Computed values

monoclinic CdCu$_2$PbSeS$_3$ (Cm, no. 8) (temperature: 300, mass of: Pb, mass: 118.7) was studied in Boltzmann equation in r2SCAN, with Pb's mass set to 118.7, where its mean relative phonon linewidth at room temperature (BTE, r2SCAN, one element's mass changed) equals 2.57 %, its share of κ$_{lat}$ due to interband phonon tunnelling at room temperature (r2SCAN, Boltzmann equation, mass substitution on one element) equals 2.55 %, its Γ$_{4ph}$/Γ$_{total}$ of heat-carrying phonons at room temperature (r2SCAN, BTE, mass of one element changed) equals 17.1 % and its phonon mean free path at 50% cumulative lattice thermal conductivity at room temperature (BTE, r2SCAN, one element's mass changed) equals 93.7 nm.
Within Boltzmann equation in r2SCAN+rVV10, with Ge's mass set to 145, monoclinic Ge$_3$Te$_4$ (C2/m, no. 12) (temperature: 300, mass of: Ge, mass: 145.0) is found to have a mean relative phonon linewidth at room temperature (BTE, r2SCAN, one element's mass changed) of 3.29 %, a share of κ$_{lat}$ due to interband phonon tunnelling at room temperature (r2SCAN, Boltzmann equation, mass substitution on one element) of 5.61 %, a Γ$_{4ph}$/Γ$_{total}$ of heat-carrying phonons at room temperature (r2SCAN, BTE, mass of one element changed) of 11.3 % and a phonon mean free path at 50% cumulative lattice thermal conductivity at room temperature (BTE, r2SCAN, one element's mass changed) of 19.4 nm.